Computed values

r²SCAN gives SrLaAgSe3 (space group C2/m) a unit cell volume (Z = 4) of 676.8 Å³ and a volume per atom of 28.20 Å³.

SevenNet-0 (machine-learned potential) gives ZrSc5Fe4Cu2 (space group I4/mmm) a unit cell volume of 385.9 Å³ and a number of formula units Z of 2.

rev-vdW-DF2 predicts that Pb3GeO8 (space group R-3) has a unit cell volume (hexagonal axes) of 434.3 Å³ and a number of formula units Z of 3.

BEEF-vdW gives Sc4AuAg2Al (space group R-3m) a unit cell volume (hexagonal axes) of 486.0 Å³ and a number of formula units Z of 3.

GGA-PBEsol gives Y2Zn8InGa (space group Immm) a unit cell volume of 414.1 Å³, a number of atoms in the cell of 24 and a volume per atom of 17.25 Å³.

r²SCAN predicts that Li2Al2SeS3 (space group C2) has a unit cell volume (16 atoms) of 329.8 Å³.

r²SCAN gives SrIr2Ga9 (space group P6/mmm) a unit cell volume of 224.8 Å³, a number of formula units Z of 1 and a volume per atom of 18.73 Å³.

r²SCAN gives TaPdAl2 (space group P4/mmm) a unit cell volume of 61.36 Å³, a number of atoms in the cell of 4 and a volume per atom of 15.34 Å³.